Calculated properties

- AgO4Ru (space group I-4): r2SCAN meta-GGA elastic constant (C11) 36.4 GPa, elastic constant (C12) -1.2 GPa, elastic constant (C13) 10.7 GPa, elastic constant (C33) 16.3 GPa, elastic constant (C44) 7.3 GPa, elastic constant (C66) 4.6 GPa